r2SCAN+rVV10 run on amorphous Ge₂₅As₁₅Te₆₀ (remark: a learned potential made the glass) finished: phonon heat capacity Cv(100 K) in the harmonic approximation = 0.183 J/g·K, phonon heat capacity Cv(150 K) in the harmonic approximation = 0.208 J/g·K, phonon heat capacity Cv(200 K) in the harmonic approximation = 0.219 J/g·K, phonon heat capacity Cv(250 K) in the harmonic approximation = 0.224 J/g·K, phonon heat capacity Cv(300 K) in the harmonic approximation = 0.228 J/g·K, phonon heat capacity Cv(400 K) in the harmonic approximation = 0.231 J/g·K
r2SCAN meta-GGA run on monoclinic Tl₂CrO₄ (dithallium chromate) (C2/m, No. 12) finished: density of states effective mass for electrons = 3.4 mₑ, conduction-band effective DOS at room temperature = 1.6e+20 cm^-3, energy offset of the second conduction band from the first = 0.04 eV, mh = 1.8 mₑ, DOS effective mass m*_DOS (holes) = 2.1 mₑ, Nv at room temperature = 7.8e+19 cm^-3